CaNi2Pd (R-3m)
functional: r2SCAN
plasma energy: 3.30 eV
root mean square (RMS) electron velocity on the Fermi surface: 3.20 ×10⁵ m/s
ρ0 × λ: 17.1 ×10⁻¹⁶ Ω m²
minimum plasma energy ħω_p: 2.94 eV
plasma frequency along the direction where it is highest: 3.47 eV
ρ × λ (best axis): 15.4 ×10⁻¹⁶ Ω m²

Ag3InHfO5 (P2/c)
functional: r2SCAN
E_f: -1.64 eV/atom

Na3VCl6 (C2)
functional: r2SCAN+U+rVV10
conduction-band effective mass: 12.00 m_e

YNi(SO4)(OH)3 (Pnma)
functional: r2SCAN+U and HSE06
ε_inf: 2.87
ionic dielectric constant: 5.36
optical index n: 1.69
optical anisotropy Δn: 0.017
reflectivity below the band gap: 0.066
electronic polarizability volume: 11.9 Å³ per formula unit

Sc3AlO6 (R-3)
functional: r2SCAN
lattice thermal conductivity along the a axis at 600 K from the Boltzmann transport equation with r2SCAN: 8.52 W m-1 K-1
lattice thermal cond. κ_latt ∥ b (T = 600 K, r2SCAN, Boltzmann eq.): 8.52 W m-1 K-1
c-axis lattice thermal conductivity at 600 K from the Boltzmann transport equation with r2SCAN: 7.43 W m-1 K-1
cutoff MFP giving half of the total lattice thermal conductivity at 600 K by the BTE with the r2SCAN meta-GGA: 23.0 nm
direction-averaged phonon thermal conductivity of the isotopically pure crystal at 600 K from the Boltzmann transport equation with r2SCAN: 8.16 W m-1 K-1
four-phonon (4ph) share of scattering among the phonons responsible for heat transport at 600 K from the Peierls–Boltzmann equation in r2SCAN: 5.0 %

CrIr3 (Pm-3m)
functional: HSEsol
net magnetization: 0.38 μ_B/atom

ordered PbS0.2Te0.8 (C2/m)
functional: PBEsol
remark: doubtful
conduction-band effective mass: 0.12 m_e

Li2VBr4 (Cmmm)
functional: r2SCAN+U
√⟨u²⟩ per Cartesian component for Li at 0 K: 0.112 Å
√⟨u²⟩ per Cartesian component for V at 0 K: 0.048 Å
√⟨u²⟩ per Cartesian component for Br at 0 K: 0.049 Å

PdSe(100) covered by NiSi2(111)
functional: r2SCAN+rVV10 with HSE06 band edges
remark: this method failed a lab check: a barrier's change between two metals on one substrate
n-type barrier height: 0.17 eV
p-type barrier height: 0.74 eV

BaMg2S3 (P-3m1)
functional: DD-PBE0
calculated smallest valence-to-conduction band gap at the same k-point: 3.245 eV

AlGeSe3 (P-31m), T = 600 K
functional: r2SCAN+rVV10
median speed of heat-carrying phonons along the highest-κ direction: 2.5 km s⁻¹
τ_median of heat carriers along the axis of largest κ: 8.8 ps

BiV5O10 (P1)
functional: r2SCAN+U
energy above the convex hull: 9 meV atom⁻¹
mass per unit volume: 5.67 g/cm³
formation energy E_f calculated with spin–orbit coupling (SOC): -2.324 eV/atom

CdI2-type SiS2
functional: PBEsol on HSE06 bands + SOC
direction-averaged μe at 300 K: 95.06 cm²/(V s)
μn (⊥ c, T = 300 K): 137.0 cm²/(V s)
μe,∥c (300 K): 11.11 cm²/(V s)
directionally averaged hole mobility at 300 K: 48.30 cm²/(V s)
hole drift mobility μp (⊥ c, T = 300 K): 70.17 cm²/(V s)
300 K hole mobility along the crystallographic c axis: 4.573 cm²/(V s)

Ac2Ir5B4 (Fmmm)
functional: r2SCAN
average Bader volume of Ac: 21.2 Å³
average Bader volume of Ir: 18.1 Å³
average Bader volume of B: 8.1 Å³

Pb2ZrTiO6 (I4mm)
functional: r2SCAN
rms deviation of lead atoms from their equilibrium positions along one axis at 0 K: 4.1 pm
rms deviation of lead atoms from their equilibrium positions along one axis at 300 K: 13.3 pm

Hf2MoNi (P4/mmm)
functional: r2SCAN
cell volume per atom: 17.0 Å3/atom

Zr2Ru3Sb2 (R3m)
functional: r2SCAN
remark: signs depend on the cell's orientation
piezoelectric modulus d15: 2.5 pC/N
piezoelectric modulus d22: 1.8 pC/N
piezoelectric modulus d31: -0.2 pC/N
piezoelectric modulus d33: 0.1 pC/N

CuPt-ordered Ga0.5Al0.5As
functional: r2SCAN
remark: signs depend on the cell's orientation
linear electro-optic coefficient r22: 1.46 pm/V
linear electro-optic coefficient r33: -1.40 pm/V
linear electro-optic coefficient r13: 1.12 pm/V
linear electro-optic coefficient r51: 1.03 pm/V

Rb2BaHg2S4 (C2/m)
functional: r2SCAN + SOC
spin splitting ΔEVB: 0.00 meV
spin-splitting coefficient αVB: 0.00 eV Å
conduction-band spin splitting: 0.00 meV
SOC-induced spin-splitting parameter α (conduction band): 0.00 eV Å

La5Sn2NTe (P4/mmm)
functional: r2SCAN+rVV10
lanthanum 5d occupation number per atom: 1.9
centroid of the occupied La 5d PDOS (EF = 0): -2.11 eV
lanthanum 4f occupation number per atom: 0.2
centroid of the occupied La 4f PDOS (EF = 0): -1.92 eV
tin 5s occupation number per atom: 1.4
centroid of the occupied Sn 5s PDOS (EF = 0): -6.95 eV

amorphous Co53B26Fe21
functional: r2SCAN
remark: a learned potential made the glass
dens.: 7.92 g/cm³

MgVO2 (R-3m), (10-14) surface
functional: r2SCAN+U
surface energy: 1.26 J/m²

ScTi2Se4 (C2/m)
functional: r2SCAN
average Bader charge of Sc: 1.73 e
average Bader charge of Ti: 1.52 e
average Bader charge of Se: -1.19 e

Au3NbTe4 (P-43m), biaxial ε∥ = -2%, (110) plane
functional: r2SCAN
lowest zone-center optical phonon frequency (negative if imaginary): 34.30 cm^-1
average high-frequency dielectric constant: 10.09
long-wavelength index of refraction (isotropic average): 3.176

TaNb2O6 (P42/mnm), (001) surface
functional: r2SCAN
surface energy: 1.30 J/m²

Ca2ZnBi2 (Cmc2_1)
functional: HSE06 + SOC
undoped thermopower at 300 K with ∇T along a: -65 μV K⁻¹
undoped thermopower at 600 K with ∇T along a: -87 μV K⁻¹
undoped thermopower at 900 K with ∇T along a: -97 μV K⁻¹
intrinsic Sbb(300 K): 22 μV K⁻¹
intrinsic Sbb(600 K): 54 μV K⁻¹
intrinsic Sbb(900 K): 74 μV K⁻¹

Cd3PbS3Se (P4/mmm)
functional: TM
reflectance (589 nm): 37.66 %
index of refraction at 589 nm: 3.957
absorption index k at 589 nm: 0.906
index of refraction at 193 nm: 1.386
absorption index k at 193 nm: 1.760

Sr6MgSi2 (Immm)
functional: r2SCAN
shortest Si–Si bond length: 2.47 Å
minimum strontium–silicon bond distance d_min: 3.22 Å
minimum strontium–magnesium bond distance d_min: 3.52 Å

Pb5CdSe3S3 (P4/mmm)
functional: LDA
remark: without LO-TO splitting
ω_max(Γ): 198 cm^-1

ordered Hg0.4Zn0.6Te (R3m)
functional: r2SCAN
harmonic mean of the directional hole effective masses: 0.130 m_e

NdPd2Sn2 (P4/nmm), (113) surface
functional: r2SCAN
surface energy: 1.07 J/m²

Gd4Mo4O11 (Pbam)
functional: r2SCAN+U
c-axis hole effective mass: 2.0 m_e